Calculated properties

| formula | symmetry | method | remark | most negative vibrational frequency of the lattice [1/cm] | phonon cutoff frequency [1/cm] | highest Γ-point LO phonon wavenumber [1/cm] |
|---|---|---|---|---|---|---|
| TaNb2O7F | Cmmm | r²SCAN | has imaginary modes | -227 | 994 | 958 |